Within r2SCAN, orthorhombic FeCu2SiS4 in #31 is found to have a mean Bader charge on copper atoms of 0.55 e, a mean Bader charge on iron atoms of 1.06 e, a mean Bader charge on silicon atoms of 2.61 e and a mean Bader charge on sulfur atoms of -1.19 e.